Computed values

PET-OMAD-S (machine-learned potential) predicts that C in Fd-3m has an α<sub>V</sub>/3 (300 K) of 1.292 ppm/K, a Grüneisen parameter at 300 K of 0.851, a C<sub>p</sub>(300 K) of 6.540 J/(mol K) and a third-law entropy at 298.15 K of 2.518 J/(mol K). As measured, it has a linear thermal expansion coefficient of 1 10⁻⁶/K (diamond, below 500 C), a Grüneisen parameter of 1.1 (diamond, 298 K, from expansion), a heat capacity of 6.25 J/(mol K) (diamond) and a standard entropy of 2.377 J/(mol K) (diamond, 298 K).
PET-OMAD-S (machine-learned potential) gives rock-salt ZrN in Fm-3m an α<sub>V</sub>/3 (300 K) of 6.695 ppm/K, a Grüneisen parameter at 300 K of 1.747, a C<sub>p</sub>(300 K) of 39.56 J/(mol K) and a third-law entropy at 298.15 K of 38.12 J/(mol K). Measurements on it find a linear thermal expansion coefficient of 7.24 10⁻⁶/K (293 to 1373 K, porosity 4.4%), a heat capacity of 40.4 J/(mol K) (B1, 298 K) and a standard entropy of 9.23 cal/(mol K) (298 K).